DFT results

DFT-r2SCAN run on cubic spinel In2O4Zn finished: elastic constant (C11) = 224 GPa, elastic constant (C12) = 123 GPa, elastic constant (C44) = 76.1 GPa
r2SCAN with HSE06 band edges run on Ba2LaO6Ta [P21/c], Ba vacancy, in the growth regime where the defect forms most readily (remark: further charges may be stable) finished: formation energy with Fermi level at valence band top (charge +2) = 1.96 eV, formation energy with Fermi level at valence band top (charge 0) = 3.54 eV, formation energy with Fermi level at valence band top (charge -1) = 4.32 eV, formation energy with Fermi level at valence band top (charge -2) = 5.43 eV
DFT-r2SCAN run on Co8MnSc3 [R3m] finished: calculated band gap = 0.0 eV
DFT-r2SCAN run on AuGa4Y5 [P4/mmm] finished: states at the Fermi level = 0.44 per eV per atom
DFT-r2SCAN run on BO3Y [R-3c] finished: field gradient Vzz (O) = -5.60 ×10²¹ V/m², field gradient's asymmetry (O) = 0.91, quadrupole coupling size (O) = 3.47 MHz, highest NQR line (O) = 0.931 MHz
r2SCAN with HSE06 band edges run on La6MoO12 [R-3], interstitial O, in the growth regime where the defect forms most readily finished: formation energy with Fermi level at valence band top (charge +2) = 0.06 eV, formation energy with Fermi level at valence band top (charge +1) = 1.05 eV, formation energy with Fermi level at valence band top (charge 0) = 2.02 eV, formation energy with Fermi level at valence band top (charge -1) = 4.18 eV, formation energy with Fermi level at valence band top (charge -2) = 5.64 eV
DFT-r2SCAN run on AlGaSb2(001)/Al interface finished: interface energy = 0.86 J/m²
r2SCAN+rVV10 with HSE06 band edges run on Fm-3m NaBr(110) on top of Pm-3m KMnF3(110), fit 2 finished: valence offset (film less substrate) = -1.61 eV, conduction offset (film less substrate) = -1.35 eV
DFT-r2SCAN run on CaPbPd [P-62m] finished: magnetic moment = 0.0 μB/atom
DFT-r2SCAN run on YThPd6 [P4/mmm] finished: states at Fermi level with spin-orbit coupling = 0.15 per eV per atom
HSE06 + SOC run on AsCaCu [P63/mmc], holes finished: highest power factor over relaxation time (300 K) = 3.7 ×10¹⁰ W/(m K² s), highest power factor over relaxation time (600 K) = 12 ×10¹⁰ W/(m K² s), highest power factor over relaxation time (900 K) = 24 ×10¹⁰ W/(m K² s)
DFT-r2SCAN run on Y2HfO5 [Pnma] finished: hole mass (along b) = 2.7 m_e, hole mass (along c) = 2.7 m_e, hole mass (along a) = 16 m_e
DFT-r2SCAN run on AgKNaPS4 [I-4] finished: nearest neighbours (P–S) = 2.06 Å, nearest neighbours (Ag–S) = 2.57 Å, nearest neighbours (Na–S) = 2.77 Å, nearest neighbours (K–S) = 3.34 Å
DFT-r2SCAN run on Y2Zn15Ga2 [R-3m], (11-20) surface finished: surface energy = 1.1 J/m2
DFT-HSE06 run on K6MnF12 [R-3] finished: calculated gap of one spin = 5.46 eV
DFT-r2SCAN run on CrPd3Ti4 [P4/mmm] finished: site moments (Cr) = 1.78 μB